Computed values

When ScMg<sub>2</sub>Pd (F-43m, No. 216) is calculated with DFT (r2SCAN), the mean net atomic charge of Sc from Bader analysis is 1.36 e, the mean net atomic charge of Mg from Bader analysis is 1.21 e and the mean net atomic charge of Pd from Bader analysis is -3.77 e.

We ran hybrid DFT (HSE06) on the (11-24) surface of B8 barium oxide (BaO-terminated, with BaO beneath, from the bulk band edges) and found that its surface ionization potential (IP) is 3.84 eV. In the lab, BaO (Fm-3m) shows a surface ionisation energy of 5 eV (photoemission threshold).